Simulation summary

According to HSE, Cs2SCl6 in Fm-3m, cubic has a calculated smallest direct gap of 3.14 eV and a calculated band gap with SOC of 2.93 eV.